First-principles data

We ran Meep, on r2SCAN+U with the gap of HSE06 on monoclinic TiNiLa₂O₆ (P2₁/m) and found that its WGP ER (λ = 365 nm) is 0.2 dB and its optical transmission through the wire-grid polarizer (WGP) at 365 nm is 96 %.
When monoclinic ordered BiTe₀.₅Se₂.₅ (P2₁/m) is calculated with Meep, on r2SCAN+D4 with the gap of HSE06, the WGP ER (λ = 365 nm) is 34.9 dB and the optical transmission through the wire-grid polarizer (WGP) at 365 nm is 64 %.
When rhombohedral Bi₂PbS₄ (R-3m) is calculated with Meep, on r2SCAN with the gap of HSE06, the WGP ER (λ = 365 nm) is 51.8 dB and the optical transmission through the wire-grid polarizer (WGP) at 365 nm is 52 %.
When orthorhombic VTa₂Si₆ (C222) (gap: HSE06, wavelength: 365, period: 100, width: 30, height: 150) is calculated with Meep, on r2SCAN, the WGP ER (λ = 365 nm) is 59.7 dB and the optical transmission through the wire-grid polarizer (WGP) at 365 nm is 59 %.